Calculated properties

Within DFT (r2SCAN), La6RuIr (space group R-3) is found to have an energy above the convex hull of 58 meV per atom, an atomization energy per atom of 4.98 eV/atom, a total density of states (TDOS) at E_F of 0.90 per eV per atom, an unrenormalised electronic heat capacity coefficient of 16.96 mJ/(mol K²), a volumetric mass density of 6.63 g cm⁻³ and a ΔE_f with SOC of -0.343 eV/atom.

Within DFT (r2SCAN), vanadium rhodium germanide (V6RhGe) (space group Pm-3) is found to have an energy above the convex hull of 27 meV per atom, an atomization energy per atom of 5.02 eV/atom, a total density of states (TDOS) at E_F of 1.10 per eV per atom, an unrenormalised electronic heat capacity coefficient of 20.80 mJ/(mol K²) and a volumetric mass density of 7.49 g cm⁻³.

dysprosium nickel germanide (DyNiGe3) (space group Cmmm) was studied in DFT (r2SCAN), where its energy above the convex hull equals 0.0 meV per atom, its total density of states (TDOS) at E_F equals 0.25 per eV per atom, its unrenormalised electronic heat capacity coefficient equals 2.90 mJ/(mol K²) and its volumetric mass density equals 8.22 g cm⁻³.

Within r²SCAN+rVV10, Ge2 La2 Te1 (space group R-3m) is found to have an energy above the convex hull of 0.0 meV per atom, an atomization energy per atom of 5.07 eV/atom, a total density of states (TDOS) at E_F of 0.41 per eV per atom, an unrenormalised electronic heat capacity coefficient of 4.85 mJ/(mol K²), a volumetric mass density of 6.56 g cm⁻³ and a ΔE_f with SOC of -1.251 eV/atom.

Sc3Zn4In2 intermetallic (space group C2/m) was studied in DFT (r2SCAN), where its energy above the convex hull equals 17 meV per atom, its atomization energy per atom equals 2.97 eV/atom, its total density of states (TDOS) at E_F equals 0.55 per eV per atom, its unrenormalised electronic heat capacity coefficient equals 11.70 mJ/(mol K²) and its volumetric mass density equals 6.02 g cm⁻³.

Within r²SCAN+rVV10, yttrium scandium selenide (Y4ScSe7) (space group Cm) is found to have an energy above the convex hull of 7 meV per atom, an atomization energy per atom of 5.51 eV/atom, a total density of states (TDOS) at E_F of 0.14 per eV per atom, an unrenormalised electronic heat capacity coefficient of 4.1 mJ/(mol K²) and a volumetric mass density of 5.31 g cm⁻³.

Within DFT (r2SCAN), YGa (space group Cmcm) is found to have an energy above the convex hull of 0.0 meV per atom, an atomization energy per atom of 4.24 eV/atom, a total density of states (TDOS) at E_F of 0.53 per eV per atom, an unrenormalised electronic heat capacity coefficient of 2.52 mJ/(mol K²) and a volumetric mass density of 5.51 g cm⁻³.

Within DFT (r2SCAN), lanthanum iridium germanide (LaIr2Ge) (space group I41/amd) is found to have an energy above the convex hull of 0.0 meV per atom, an atomization energy per atom of 6.39 eV/atom, a total density of states (TDOS) at E_F of 0.30 per eV per atom, an unrenormalised electronic heat capacity coefficient of 2.80 mJ/(mol K²), a volumetric mass density of 12.49 g cm⁻³ and a ΔE_f with SOC of -0.853 eV/atom.

Within r²SCAN+U, cerium zirconium oxide (Ce3ZrO7) (space group Cmcm) is found to have an energy above the convex hull of 6 meV per atom, a total density of states (TDOS) at E_F of 1.14 per eV per atom, an unrenormalised electronic heat capacity coefficient of 29.5 mJ/(mol K²) and a volumetric mass density of 6.41 g cm⁻³.

Within DFT (r2SCAN), hafnium molybdenum boride (Hf2Mo3B4) (space group Pnma) is found to have an energy above the convex hull of 0.0 meV per atom, an atomization energy per atom of 6.77 eV/atom, a total density of states (TDOS) at E_F of 0.22 per eV per atom, an unrenormalised electronic heat capacity coefficient of 4.59 mJ/(mol K²), a volumetric mass density of 10.56 g cm⁻³ and a ΔE_f with SOC of -0.724 eV/atom.

Within DFT (r2SCAN), Pd3Pt3Zn intermetallic (space group P63/m) is found to have an energy above the convex hull of 64 meV per atom, an atomization energy per atom of 4.58 eV/atom, a total density of states (TDOS) at E_F of 1.28 per eV per atom, an unrenormalised electronic heat capacity coefficient of 21.07 mJ/(mol K²), a volumetric mass density of 15.4 g cm⁻³ and a ΔE_f with SOC of -0.176 eV/atom.

MnRhIr4 intermetallic (space group C2/m) was studied in DFT (r2SCAN), where its energy above the convex hull equals 24 meV per atom, its atomization energy per atom equals 6.35 eV/atom, its total density of states (TDOS) at E_F equals 0.87 per eV per atom, its unrenormalised electronic heat capacity coefficient equals 12.36 mJ/(mol K²), its volumetric mass density equals 18.37 g cm⁻³ and its ΔE_f with SOC equals -0.163 eV/atom.

Within DFT (r2SCAN), La4AgAu3 intermetallic (space group Pm) is found to have an energy above the convex hull of 1 meV per atom, an atomization energy per atom of 4.35 eV/atom, a total density of states (TDOS) at E_F of 0.69 per eV per atom, an unrenormalised electronic heat capacity coefficient of 13.04 mJ/(mol K²), a volumetric mass density of 9.35 g cm⁻³ and a ΔE_f with SOC of -0.763 eV/atom.

Cm3Os2O10 (space group P-1) was studied in DFT (r2SCAN), where its energy above the convex hull equals 0.0 meV per atom, its atomization energy per atom equals 6.12 eV/atom, its total density of states (TDOS) at E_F equals 0.06 per eV per atom, its unrenormalised electronic heat capacity coefficient equals 0.18 ×10⁻⁴ k_B/K per atom, its volumetric mass density equals 11.3 g cm⁻³ and its M_tot equals 0.00 μB per formula unit.

Within r²SCAN+rVV10, As2 La4 S1 Si1 (space group P2/m) is found to have an energy above the convex hull of 46 meV per atom, an atomization energy per atom of 5.58 eV/atom, a total density of states (TDOS) at E_F of 0.13 per eV per atom, an unrenormalised electronic heat capacity coefficient of 2.40 mJ/(mol K²) and a volumetric mass density of 5.54 g cm⁻³.

NaMg(CO3)2 (space group R-3) was studied in DFT (r2SCAN), where its energy above the convex hull equals 68 meV per atom, its atomization energy per atom equals 5.32 eV/atom, its total density of states (TDOS) at E_F equals 0.42 per eV per atom, its unrenormalised electronic heat capacity coefficient equals 9.9 mJ/(mol K²) and its volumetric mass density equals 2.58 g cm⁻³.

Within r²SCAN+rVV10, silver indium disulfide (AgInS2) (space group Pmn21) is found to have an energy above the convex hull of 84 meV per atom, an atomization energy per atom of 3.46 eV/atom, a total density of states (TDOS) at E_F of 0.03 per eV per atom, an unrenormalised electronic heat capacity coefficient of 0.32 mJ/(mol K²) and a volumetric mass density of 4.86 g cm⁻³. In the lab, AgInS2 (chalcopyrite, I-42d) shows a density of 5 g/cm³ (X-ray).

CuGa3 intermetallic (space group P4/mmm) was studied in DFT (r2SCAN), where its energy above the convex hull equals 140 meV per atom, its atomization energy per atom equals 3.04 eV/atom, its total density of states (TDOS) at E_F equals 0.29 per eV per atom, its unrenormalised electronic heat capacity coefficient equals 2.76 mJ/(mol K²) and its volumetric mass density equals 7.32 g cm⁻³.

Within DFT (r2SCAN), MgTaCoIr intermetallic (space group F-43m) is found to have an energy above the convex hull of 0.0 meV per atom, an atomization energy per atom of 5.83 eV/atom, a total density of states (TDOS) at E_F of 0.33 per eV per atom, an unrenormalised electronic heat capacity coefficient of 3.08 mJ/(mol K²), a volumetric mass density of 12.85 g cm⁻³ and a ΔE_f with SOC of -0.455 eV/atom.

Within r²SCAN+rVV10, silver scandium telluride (Ag2ScTe3) (space group C2/m) is found to have an energy above the convex hull of 54 meV per atom, an atomization energy per atom of 3.60 eV/atom, a total density of states (TDOS) at E_F of 0.40 per eV per atom, an unrenormalised electronic heat capacity coefficient of 5.64 mJ/(mol K²), a volumetric mass density of 6.50 g cm⁻³ and a ΔE_f with SOC of -0.588 eV/atom.

Y4Mg5Zr intermetallic (space group P4/mmm) was studied in DFT (r2SCAN), where its energy above the convex hull equals 39 meV per atom, its atomization energy per atom equals 3.13 eV/atom, its total density of states (TDOS) at E_F equals 0.84 per eV per atom, its unrenormalised electronic heat capacity coefficient equals 19.8 mJ/(mol K²) and its volumetric mass density equals 3.55 g cm⁻³.

Within DFT (r2SCAN), scandium telluride (Sc8Te) (space group I4/mmm) is found to have an energy above the convex hull of 135 meV per atom, an atomization energy per atom of 4.01 eV/atom, a total density of states (TDOS) at E_F of 0.90 per eV per atom, an unrenormalised electronic heat capacity coefficient of 18.99 mJ/(mol K²), a volumetric mass density of 3.74 g cm⁻³ and a ΔE_f with SOC of -0.173 eV/atom.

Within DFT (r2SCAN), Ba2Ir2Sn intermetallic (space group C2/c) is found to have an energy above the convex hull of 98 meV per atom, an atomization energy per atom of 4.77 eV/atom, a total density of states (TDOS) at E_F of 0.21 per eV per atom, an unrenormalised electronic heat capacity coefficient of 2.45 mJ/(mol K²), a volumetric mass density of 9.55 g cm⁻³ and a ΔE_f with SOC of -0.442 eV/atom.

Hg5 S4 Te1 (space group P3m1) was studied in r²SCAN+rVV10, where its energy above the convex hull equals 63 meV per atom, its atomization energy per atom equals 2.02 eV/atom, its total density of states (TDOS) at E_F equals 0.05 per eV per atom, its unrenormalised electronic heat capacity coefficient equals 1.2 mJ/(mol K²), its volumetric mass density equals 7.66 g cm⁻³ and its ΔE_f with SOC equals -0.176 eV/atom.